Computed values

LiBa2Al(CN2)4 (space group P212121) was studied in r2SCAN, where its electrons per atom (filled shells, N 2p) equals 4.1 and its band centre from the valence band top (filled shells, N 2p) equals -2.86 eV. Within r2SCAN, the Ti₂V₃N₅ (101) surface (space group C2/m, no. 12) is found to have a surface energy of 1.42 J/m². Within LDA, Ba₃O₂Se (space group P3̄m1, no. 164) is found to have a hole mass (harmonic mean over directions) of 0.752 m_e. W₂Se₃S (space group P6̄m2, no. 187) was studied in HSE06 + spin-orbit coupling, where its undoped Seebeck coefficient (600 K) equals -146 μV/K and its undoped Seebeck coefficient (900 K) equals -101 μV/K. FePd₆Al (space group Cmmm, no. 65) was studied in r2SCAN, where its shear modulus equals 57.2 GPa, its Young's modulus equals 155 GPa, its Poisson ratio equals 0.35, its density equals 10.3 g/cm³, its hydrostatic bulk modulus equals 175 GPa and its universal anisotropy index equals 1.1. LaMg₂Cu (space group Cmcm, no. 63) was studied in r2SCAN, where its field gradient Vzz (La) equals -6.64 ×10²¹ V/m², its field gradient's asymmetry (La) equals 0.19, its quadrupole coupling size (La) equals 33.1 MHz, its highest NQR line (La) equals 7.06 MHz, its field gradient Vzz (Mg) equals -0.56 ×10²¹ V/m² and its field gradient's asymmetry (Mg) equals 0.81. Within LDA, FeGe(OH)6 (space group P1) (remark: in the model cell's axes, which needn't be the real crystal's) is found to have an elastic constant C11 of 208 GPa, an elastic constant C12 of 59.3 GPa, an elastic constant C13 of 59.2 GPa, an elastic constant C33 of 233 GPa, an elastic constant C44 of 46.9 GPa and an elastic constant C66 of 56.1 GPa. Ga2TaSe5 (space group P63/mmc) was studied in r2SCAN+rVV10 (remark: the magnetic order is undecided), where its net moment equals 0.03 μB per atom.